gamma-iron orthosilicate by r²SCAN+U => volumetric mass density 4.82 g/cc; vs experimental value: density = 4.85 g/cm³ (spinel)
fluorite-type manganese(II) fluoride by HSE06+D3 => calculated E$_g$^dir 5.31 eV, volumetric mass density 4.53 g/cc; vs experimental value: MnF2 (rutile, P42/mnm): band gap = 9.0 eV; MnF2 (tetragonal, P42/mnm): density = 3980 kg/m³ (298 K)